r2SCAN meta-GGA predicts that Ca2Au3In6 (space group P-62m) has an imaginary part of the dielectric constant due to interband transitions at 3 eV of 14 and an imaginary part of the dielectric constant due to interband transitions at 5 eV of 3.8.
r2SCAN, under hydrostatic pressure predicts that monoclinic ZnCo2O3(O2) (space group C2/m) has a B (hydrostatic compression) of 118 GPa.
r2SCAN+rVV10 predicts that a LuPd(110) (Pm-3m)/YGe(111) (Cmcm) junction has a work of separation W_sep of 2.20 J/m2, a closest atomic contact across the interface of 2.82 angstrom and a work function of LuPd minus that of YGe of -0.30 eV.
HSE06 hybrid DFT predicts that a vacancy–Zr defect pair (V_Y–Zr_Y) in bixbyite Y2O3 (remark: the host may rearrange around Zr_Y–v_Y(+1)) has a metastable trap level Et − Ev (1+/0) of 1.86 eV and a metastable donor ionization energy (1+/0) of 3.80 eV.